Simulation summary

crystal  space group  theory  result
Cu4LaCa  P6/mmm  r²SCAN  unit cell volume 120.5 Å³; number of atoms in the cell 6
Cd4SiS6  Cc  r2SCAN+rVV10  unit-cell volume 1006 Å³; number of formula units Z 4
Ag2(NO3)Br  Pnma  r²SCAN  volume of the conventional unit cell 444.6 Å³; number of atoms in the cell 28; volume per atom 15.88 Å³
In3AgRh2La3  P-62m  GGA-PBEsol  conventional cell volume 207.9 Å³; number of atoms in the cell 9
Hg2Ge2P3Sb  C2  PET-OMat-S+D3(BJ) (machine-learned potential)  unit cell volume 389.7 Å³; number of formula units Z 2
Pt2LaSrSb2  P-3m1  GGA-PBEsol  unit cell volume (Z = 1) 153.7 Å³; volume per atom 25.61 Å³
Rh2CuF11  Iba2  r2SCAN+rVV10  conventional cell volume (Z = 4) 765.5 Å³
SnVW2S8  Imm2  HSE06+D3(BJ)  unit cell volume (Z = 2) 426.9 Å³
In2Ga2AlP5  Cm  GFN1-xTB (tight binding)  unit-cell volume 468.4 Å³; number of formula units Z 2; volume per atom 23.42 Å³
Ga2PtY8  C2/m  r²SCAN  volume of the conventional unit cell (22 atoms) 597.1 Å³
AlScCu2O4  P-3m1  r²SCAN  volume of the conventional unit cell 90.45 Å³; number of atoms in the cell 8
Al3InSb2As2  Pmm2  SevenNet-l3i5 (machine-learned potential)  conventional cell volume 228.2 Å³; number of atoms in the cell 8
Hf3CN2  I4/mmm  GGA-PBEsol  unit cell volume 139.5 Å³; number of atoms in the cell 12
TiCsFrCl6  F-43m  BEEF-vdW  cell volume V (Z = 4) 1228 Å³
SnPbSb2  R3m  PBE+D3(BJ)  unit-cell volume (hexagonal axes, 12 atoms) 480.6 Å³; volume per atom 40.05 Å³
HgAg2Cs3F9  P-3m1  r²SCAN  unit cell volume 269.2 Å³; number of formula units Z 1